Calculated properties

With GGA-PBEsol, we obtain for TaRhP (space group Pnma, no. 62) a total spin moment of 0.00 μB/formula unit.
Calculations on Ac3Cu4Si4 (space group Pmmn, no. 59) with r²SCAN yield a total spin moment of 0.00 μB/formula unit.
Calculations on Fe3Co4Ge2 (space group P-3m1, no. 164) with EV93 yield a total spin moment of 13.07 μB/formula unit.
Calculations on Mn2PtNiSb2 (space group P-62m, no. 189) with SCAN (remark: another spin order may be lower) yield a total spin moment of 8.13 μB/formula unit.
Calculations on Rb4OCl2 (space group I-42d) with r2SCAN+rVV10 yield a total spin moment of 0.00 μB/formula unit.
Calculations on Zn4WN4Te (space group I-4, no. 82) with r²SCAN yield a total spin moment of 0.00 μB/formula unit.
Calculations on Ca4Fe4P4C3N (space group I4mm, no. 107) with r2SCAN+rVV10 (remark: another spin order may be lower) yield a total spin moment of 5.39 μB/formula unit.
With r²SCAN, we obtain for ThV2Si2C (space group P4/mmm) (remark: the magnetic order is undecided) a total spin moment of 0.00 μB/formula unit.
Calculations on La2Ga2Sb (space group R-3m, no. 166) with r²SCAN yield a total spin moment of 0.00 μB/formula unit.
With HSE06+D3, we obtain for thallium dilead pentabromide (TlPb2Br5) (space group I4/mcm, no. 140) a total spin moment of 0.00 μB/formula unit.
Calculations on Mo3CP (space group Cmcm, no. 63) with r²SCAN yield a total spin moment of 0.00 μB/formula unit.
Calculations on IrWSe5 (space group P-1) with r2SCAN+rVV10 (remark: the magnetic order is undecided) yield a total spin moment of 0.12 μB/formula unit.